CdBeGe2As4 (I-4), at 600 K by r²SCAN → phonon frequency below which 50% of the heat is carried for a grain size of 100 nm 55 cm⁻¹, phonon frequency below which 90% of the heat is carried for a grain size of 100 nm 130 cm⁻¹
FeI2 (C2/m), at 300 K by r2SCAN+U+rVV10 → phonon frequency below which 50% of the heat is carried for a grain size of 100 nm 47 cm⁻¹, phonon frequency below which 90% of the heat is carried for a grain size of 100 nm 84 cm⁻¹
Au2LaO4 (C2/c), at 300 K by r²SCAN → phonon frequency below which 50% of the heat is carried for a grain size of 100 nm 62 cm⁻¹, phonon frequency below which 90% of the heat is carried for a grain size of 100 nm 127 cm⁻¹
SnMgCu2Te4 (I-4), at 300 K by r2SCAN+rVV10 → phonon frequency below which 50% of the heat is carried for a grain size of 100 nm 39 cm⁻¹, phonon frequency below which 90% of the heat is carried for a grain size of 100 nm 80 cm⁻¹
La3ONSe2 (C2/m), at 600 K by r²SCAN → phonon frequency below which 50% of the heat is carried for a grain size of 100 nm 58 cm⁻¹, phonon frequency below which 90% of the heat is carried for a grain size of 100 nm 179 cm⁻¹
HP2-silicon disulfide, at 600 K by r²SCAN → phonon frequency below which 50% of the heat is carried for a grain size of 100 nm 49 cm⁻¹, phonon frequency below which 90% of the heat is carried for a grain size of 100 nm 195 cm⁻¹
SnMg6O8 (Fm-3m), at 600 K by r²SCAN → phonon frequency below which 50% of the heat is carried for a grain size of 100 nm 117 cm⁻¹, phonon frequency below which 90% of the heat is carried for a grain size of 100 nm 340 cm⁻¹
LiCs2AsO4 (Cmc21), at 300 K by r²SCAN → phonon frequency below which 50% of the heat is carried for a grain size of 100 nm 35 cm⁻¹, phonon frequency below which 90% of the heat is carried for a grain size of 100 nm 132 cm⁻¹
Pb2GeSe4O12 (P21/c), at 300 K by r²SCAN → phonon frequency below which 50% of the heat is carried for a grain size of 100 nm 34 cm⁻¹, phonon frequency below which 90% of the heat is carried for a grain size of 100 nm 194 cm⁻¹
MoVSrO6 (P1), at 600 K by r2SCAN+U → phonon frequency below which 50% of the heat is carried for a grain size of 100 nm 63 cm⁻¹, phonon frequency below which 90% of the heat is carried for a grain size of 100 nm 256 cm⁻¹
ZnCa2Sb2 (Ibam), at 300 K by r2SCAN+rVV10 → phonon frequency below which 50% of the heat is carried for a grain size of 100 nm 43 cm⁻¹, phonon frequency below which 90% of the heat is carried for a grain size of 100 nm 137 cm⁻¹
InZnBiS4 (Imma), at 300 K by r²SCAN → phonon frequency below which 50% of the heat is carried for a grain size of 100 nm 40 cm⁻¹, phonon frequency below which 90% of the heat is carried for a grain size of 100 nm 125 cm⁻¹
silicon diselenide (P21/c), at 600 K by r2SCAN+rVV10 → phonon frequency below which 50% of the heat is carried for a grain size of 100 nm 40 cm⁻¹, phonon frequency below which 90% of the heat is carried for a grain size of 100 nm 163 cm⁻¹
TiHf2O6 (P42/mnm), at 600 K by r²SCAN → phonon frequency below which 50% of the heat is carried for a grain size of 100 nm 88 cm⁻¹, phonon frequency below which 90% of the heat is carried for a grain size of 100 nm 301 cm⁻¹
NiBiSr2O6 (I4/m), at 300 K by r2SCAN+U → phonon frequency below which 50% of the heat is carried for a grain size of 100 nm 75 cm⁻¹, phonon frequency below which 90% of the heat is carried for a grain size of 100 nm 307 cm⁻¹
RuYNaH6 (F-43m), at 600 K by r²SCAN → phonon frequency below which 50% of the heat is carried for a grain size of 100 nm 101 cm⁻¹
Bi3Ca5F (I4/mcm), at 300 K by r2SCAN+rVV10 → phonon frequency below which 50% of the heat is carried for a grain size of 100 nm 39 cm⁻¹, phonon frequency below which 90% of the heat is carried for a grain size of 100 nm 156 cm⁻¹
praseodymium scandium borate (C2/c), at 300 K by r²SCAN → phonon frequency below which 50% of the heat is carried for a grain size of 100 nm 104 cm⁻¹, phonon frequency below which 90% of the heat is carried for a grain size of 100 nm 286 cm⁻¹
ordered In0.5Ga0.5O (R-3m), at 300 K by r²SCAN → phonon frequency below which 50% of the heat is carried for a grain size of 100 nm 114 cm⁻¹, phonon frequency below which 90% of the heat is carried for a grain size of 100 nm 281 cm⁻¹
Na2TiOS2 (P21/c), at 300 K by r²SCAN → phonon frequency below which 50% of the heat is carried for a grain size of 100 nm 65 cm⁻¹, phonon frequency below which 90% of the heat is carried for a grain size of 100 nm 549 cm⁻¹
CeBa2SbO6 (C2/m), at 300 K by r2SCAN+U → phonon frequency below which 50% of the heat is carried for a grain size of 100 nm 105 cm⁻¹, phonon frequency below which 90% of the heat is carried for a grain size of 100 nm 327 cm⁻¹
aluminum phosphide (P42/mnm), at 600 K by r²SCAN → phonon frequency below which 50% of the heat is carried for a grain size of 100 nm 124 cm⁻¹, phonon frequency below which 90% of the heat is carried for a grain size of 100 nm 268 cm⁻¹
SrCaPb (Pnma), at 300 K by r²SCAN → phonon frequency below which 50% of the heat is carried for a grain size of 100 nm 40 cm⁻¹, phonon frequency below which 90% of the heat is carried for a grain size of 100 nm 69 cm⁻¹
AlRb6Sb3 (P21/m), at 300 K by r2SCAN+rVV10 → phonon frequency below which 50% of the heat is carried for a grain size of 100 nm 25 cm⁻¹, phonon frequency below which 90% of the heat is carried for a grain size of 100 nm 81 cm⁻¹
PrPS (Pnma), at 600 K by r²SCAN → phonon frequency below which 50% of the heat is carried for a grain size of 100 nm 71 cm⁻¹, phonon frequency below which 90% of the heat is carried for a grain size of 100 nm 150 cm⁻¹
CaAl2Si2-type Cd2BaAs2, at 300 K by r2SCAN+rVV10 → phonon frequency below which 50% of the heat is carried for a grain size of 100 nm 47 cm⁻¹, phonon frequency below which 90% of the heat is carried for a grain size of 100 nm 76 cm⁻¹
SrMn2P4O14 (P-1), at 600 K by r2SCAN+U → phonon frequency below which 50% of the heat is carried for a grain size of 100 nm 84 cm⁻¹, phonon frequency below which 90% of the heat is carried for a grain size of 100 nm 480 cm⁻¹
ScLuRb2S4 (P-3m1), at 600 K by r2SCAN+rVV10 → phonon frequency below which 50% of the heat is carried for a grain size of 100 nm 71 cm⁻¹, phonon frequency below which 90% of the heat is carried for a grain size of 100 nm 186 cm⁻¹
RhScMgO4 (Imma), at 600 K by r²SCAN → phonon frequency below which 50% of the heat is carried for a grain size of 100 nm 105 cm⁻¹, phonon frequency below which 90% of the heat is carried for a grain size of 100 nm 229 cm⁻¹
CuEuTeO6 (P-31c), at 300 K by r²SCAN → phonon frequency below which 50% of the heat is carried for a grain size of 100 nm 83 cm⁻¹, phonon frequency below which 90% of the heat is carried for a grain size of 100 nm 261 cm⁻¹